1. (10$\bar{1}$4)-oriented ilmenite-type CoMnO$_3$ surface, top layer O, then 2 O: r2SCAN+U outward displacement of the outermost O atoms relative to the slab centre -0.06 Å
2. Ba$_2$ScPuS$_6$ (P2$_1$/c): r2SCAN+rVV10 abs(m$_{spin}$) on Pu (SOC) 3.18 Bohr magnetons
3. (0001)-oriented Y$_5$Ge$_3$O surface (P6$_3$/mcm), top layer Y$_2$O, then Y$_3$Ge$_3$ and, on the other side, top layer Y$_3$Ge$_3$, then Y$_2$O: r2SCAN mean specific surface energy 1.26 J/m^2, average of the principal surface stresses (mean of both faces, tension positive) 0.2 N/m
4. Ti$_2$Mo$_2$Rh (I4/mmm): r2SCAN reflectance trough wavelength 400 nm, reflectance at the local minimum of the reflection spectrum 55 %
5. NiPd4Cu4 (I4/mmm): r2SCAN G-modulus 59.7 GPa, Young's modulus 161 GPa, Poisson's ratio (μ) 0.35, ρ 10.5 g/cm³, bulk modulus B 173 GPa, universal anisotropic index 1.4
6. Y$_2$Pd$_4$Au$_3$ (C2/m): r2SCAN heat of formation -0.71 eV/atom
7. C11H8Cl2N2OZn (C2/c): r2SCAN+rVV10 electron density-of-states effective mass 4.8 m_0, electron effective density of states (Nc) at 300 K 2.7e+20 cm^-3, energy separation to the next conduction band 0.01 eV, hole effective mass 4.4 m_0, hole DOS mass m$_{dh}$ 4.0 m_0, N$_v$ at 300 K 2e+20 cm^-3
8. Fr$_2$KGaCl$_6$ (Fm$\bar{3}$m): HSE06 heat of formation -1.74 eV/atom